First-principles data

We ran GGA-PBEsol on MoCu2Al (P4/mmm) and found that its volume is 12.9 Å³ per atom.
We ran r²SCAN on LaCuS2 (Pnma) and found that its distance to the next valence band is 0.00 eV.